First-principles data

YZrPd4Al2 [P-6m2]
functional: r²SCAN
mean Bader basin volume (Y): 15.0 Å³
mean Bader basin volume (Zr): 14.2 Å³
mean Bader basin volume (Pd): 23.8 Å³
mean Bader basin volume (Al): 9.4 Å³

GdNpRu2 [P4/mmm, #123]
functional: r²SCAN
mean Bader basin volume (Gd): 17.2 Å³
mean Bader basin volume (Np): 18.5 Å³
mean Bader basin volume (Ru): 21.6 Å³

YCuOS [P4/nmm]
functional: r²SCAN
mean Bader basin volume (Y): 13.2 Å³
mean Bader basin volume (Cu): 12.4 Å³
mean Bader basin volume (O): 12.3 Å³
mean Bader basin volume (S): 22.7 Å³

tetragonal Ni$_2$RhPdSi$_2$ [#99]
functional: r²SCAN
mean Bader basin volume (Ni): 10.8 Å³
mean Bader basin volume (Rh): 16.1 Å³
mean Bader basin volume (Pd): 15.7 Å³
mean Bader basin volume (Si): 10.1 Å³

triclinic TlSnS$_3$ [#2]
functional: r²SCAN+rVV10
mean Bader basin volume (Tl): 30.5 Å³
mean Bader basin volume (Sn): 16.2 Å³
mean Bader basin volume (S): 27.7 Å³

monoclinic Mn$_2$Nb$_3$VO$_{12}$ [#7]
functional: r²SCAN+U
mean Bader basin volume (Mn): 9.6 Å³
mean Bader basin volume (Nb): 9.3 Å³
mean Bader basin volume (V): 6.6 Å³
mean Bader basin volume (O): 12.7 Å³

monoclinic C$_8$H$_{18}$N$_4$O$_4$ [#14]
functional: r²SCAN+rVV10
mean Bader basin volume (C): 8.2 Å³
mean Bader basin volume (H): 6.0 Å³
mean Bader basin volume (O): 13.7 Å³
mean Bader basin volume (N): 9.5 Å³

tetragonal CaCu$_2$P$_2$ [#139]
functional: r²SCAN
mean Bader basin volume (Ca): 12.7 Å³
mean Bader basin volume (Cu): 12.8 Å³
mean Bader basin volume (P): 19.6 Å³

PbAl$_2$Si$_2$O$_8$ feldspar
functional: r²SCAN
mean Bader basin volume (Pb): 23.2 Å³
mean Bader basin volume (Al): 3.5 Å³
mean Bader basin volume (Si): 2.8 Å³
mean Bader basin volume (O): 17.9 Å³

La8RuAg2 [C2/m]
functional: r²SCAN
mean Bader basin volume (La): 30.5 Å³
mean Bader basin volume (Ru): 31.9 Å³
mean Bader basin volume (Ag): 35.5 Å³

tetragonal ZnAl$_4$ [#87]
functional: r²SCAN
mean Bader basin volume (Zn): 17.1 Å³
mean Bader basin volume (Al): 15.4 Å³

rhombohedral Y$_8$P$_3$NSe$_4$ [#166]
functional: r²SCAN
mean Bader basin volume (Y): 15.3 Å³
mean Bader basin volume (P): 29.6 Å³
mean Bader basin volume (N): 20.0 Å³
mean Bader basin volume (Se): 31.5 Å³

rhombohedral HfTiZnC [#160]
functional: r²SCAN
mean Bader basin volume (Hf): 13.9 Å³
mean Bader basin volume (Ti): 10.2 Å³
mean Bader basin volume (Zn): 21.9 Å³
mean Bader basin volume (C): 13.4 Å³

tetragonal Na$_4$SnSe$_4$ [#114]
functional: r²SCAN+rVV10
mean Bader basin volume (Na): 10.4 Å³
mean Bader basin volume (Sn): 20.7 Å³
mean Bader basin volume (Se): 43.8 Å³

monoclinic CaV$_5$O$_7$ [#14]
functional: r²SCAN+U
mean Bader basin volume (Ca): 10.7 Å³
mean Bader basin volume (V): 8.8 Å³
mean Bader basin volume (O): 11.5 Å³

rhombohedral BaZnCr$_2$O$_8$ [#148]
functional: r²SCAN
mean Bader basin volume (Ba): 23.6 Å³
mean Bader basin volume (Zn): 8.5 Å³
mean Bader basin volume (Cr): 7.0 Å³
mean Bader basin volume (O): 14.2 Å³

monoclinic BiZnF$_5$ [#15]
functional: r²SCAN
mean Bader basin volume (Bi): 17.1 Å³
mean Bader basin volume (Zn): 8.7 Å³
mean Bader basin volume (F): 16.1 Å³

SrZn2Si2 [P4/nmm]
functional: r²SCAN
mean Bader basin volume (Sr): 18.1 Å³
mean Bader basin volume (Zn): 16.1 Å³
mean Bader basin volume (Si): 22.4 Å³

orthorhombic ZrPdPt$_4$ [#63]
functional: r²SCAN
mean Bader basin volume (Zr): 11.4 Å³
mean Bader basin volume (Pd): 14.8 Å³
mean Bader basin volume (Pt): 17.3 Å³

monoclinic Sc$_2$MgSn$_3$ [#15]
functional: r²SCAN
mean Bader basin volume (Sc): 13.0 Å³
mean Bader basin volume (Mg): 7.7 Å³
mean Bader basin volume (Sn): 34.6 Å³

RbHfSe2F [P21/m, #11]
functional: r²SCAN+rVV10
mean Bader basin volume (Rb): 26.9 Å³
mean Bader basin volume (Hf): 12.6 Å³
mean Bader basin volume (Se): 37.1 Å³
mean Bader basin volume (F): 16.5 Å³

tetragonal Fr$_4$Sr$_3$F$_{10}$ [#139]
functional: r²SCAN
mean Bader basin volume (Fr): 40.7 Å³
mean Bader basin volume (Sr): 16.4 Å³
mean Bader basin volume (F): 17.9 Å³

CuP2O6 [C2/c]
functional: r²SCAN
mean Bader basin volume (Cu): 9.4 Å³
mean Bader basin volume (P): 2.9 Å³
mean Bader basin volume (O): 15.2 Å³

monoclinic TiTa$_2$Se$_6$ [#12]
functional: r²SCAN+rVV10
mean Bader basin volume (Ti): 9.6 Å³
mean Bader basin volume (Ta): 13.4 Å³
mean Bader basin volume (Se): 27.9 Å³